PBEsol+SOC run on U2N2Te (space group I4/mmm, #139) finished: total spin moment per formula unit = 3.34 μB
r²SCAN run on Ni6Pt5 (space group P1, #1) finished: magnetic moment = 6.97 μB per formula unit
r2SCAN+rVV10 run on Na2Ba2OTe2 (space group P4/nmm, #129) finished: total magnetic moment per formula unit = 0.00 μB
r²SCAN run on BaPdBi (space group P63/mmc) finished: magnetic moment = 0.00 μB/formula unit
SOGGA run on Cd2MnTe3 (space group P63mc) (remark: not the ground state) finished: total spin moment = 5.00 μB/formula unit
r²SCAN run on Sr3Ir3Zn (space group Cmcm, #63) finished: magnetic moment = 0.18 μB per formula unit
r²SCAN run on TlSn2IrS6 (space group P63/mcm, #193) finished: net magnetic moment = 0.00 μB/formula unit
r²SCAN run on NaNbTe2 (space group R3m) finished: total magnetic moment = 0.00 μB per formula unit
GGA-PBEsol run on MoWCo6 (space group P-6m2, #187) (remark: other calculations of this phase find no net moment) finished: magnetic moment = 1.61 μB/formula unit
r2SCAN+rVV10 run on CsPd2Sb2 (space group I4/mmm, #139) finished: magnetic moment per formula unit = 0.00 μB
HSE run on Tl2Ba2Pb2Mg3Ge4S16 (space group I-42d, #122) finished: total magnetic moment = 0.00 μB/formula unit
AM05 run on ZnMnSn (space group P4/nmm, #129) (remark: not the ground state) finished: net moment = 2.21 μB/formula unit
GGA-PBEsol run on La2NiVO6 (space group R-3, #148) (remark: not the ground state) finished: total magnetic moment = 2.52 μB/formula unit
r2SCAN+U run on Cs3CoO4 (space group P213, #198) finished: net magnetic moment = 0.00 μB per formula unit
r²SCAN run on WAl3 (space group I4/mmm, #139) finished: net moment per formula unit = 0.00 μB
rev-vdW-DF2 run on TiVSn2S8 (space group P2/m) (remark: another spin order may be lower) finished: net moment = 0.62 μB/formula unit
WC run on KMnVF6 (space group P312, #149) (remark: another spin order may be lower) finished: magnetic moment = 7.00 μB/formula unit
r2SCAN+U run on AlV2O4 (space group C2/m) finished: net magnetic moment per f.u. = 0.00 μB
r²SCAN run on Pd6Si (space group Cmcm, #63) finished: total spin moment = 0.00 μB per formula unit
r²SCAN run on Mn3Pd (space group P-4m2, #115) finished: magnetic moment = 0.00 μB per formula unit
GGA-PBE run on Sr2B2O5 (space group P21) finished: magnetic moment = 0.00 μB per formula unit
r²SCAN run on La2Zn2CrO7 (space group P-421m, #113) (remark: another spin order may be lower) finished: magnetic moment per formula unit = 1.99 μB
r²SCAN run on Sm2SnSb (space group R-3m, #166) (remark: 4f moments left out) finished: net magnetic moment = 0.00 μB per formula unit
r²SCAN run on La3Cu4ScO8 (space group P63/mmc, #194) finished: magnetic moment = 0.00 μB/formula unit
r²SCAN run on InGa3Ge2S2 (space group C2) finished: net moment per formula unit = 0.00 μB
r²SCAN run on Ac2Hg5 (space group Cmcm, #63) finished: magnetic moment = 0.00 μB/formula unit
r2SCAN+rVV10 run on Y4C5 (space group Pbam, #55) finished: total magnetic moment = 0.00 μB per formula unit
GGA-PBE run on LiYGa (space group Immm, #71) finished: magnetic moment = 0.00 μB/formula unit
vdW-DF3-opt2 run on TiTeS (space group P-3m1, #164) finished: magnetic moment = 0.00 μB/formula unit
r²SCAN run on Zn12As7Te2 (space group Cm, #8) finished: total magnetic moment = 0.00 μB/formula unit
r2SCAN+rVV10 run on Li3ScTiV3Co5Ge5 (space group Cm, #8) finished: net magnetic moment per f.u. = 0.00 μB
r²SCAN run on GaAlAs2O8 (space group P-1, #2) finished: magnetic moment = 0.00 μB per formula unit